Computed values

Q: What does GFN1-xTB (tight binding) give for trigonal CGe3Si2 in P3m1, no. 156?
A: The elastic Debye temperature θD is 263.0 K.

Q: What does r2SCAN meta-GGA give for Pb2TiO(SeO3)2ClF in P21?
A: The Froehlich coupling parameter of the electron polaron is 8.26, the αh is 6.60 and the average energy of the polar longitudinal-optic modes is 44 meV.

Task: estimate the r2SCAN meta-GGA result for Rb2Pt(CN)4 in Imma.
Answer: pressure coefficient of the band gap dE_g/dP -369 meV/GPa, calculated bandgap volume deformation potential αV 5.85 eV, calculated volume deformation potential of the minimum direct band gap 5.86 eV and bulk modulus 15.8 GPa

Q: What does PET-OMat-S (machine-learned potential) give for ZrPt6Si4 in P-6m2?
A: The formation enthalpy is -0.77 eV per atom.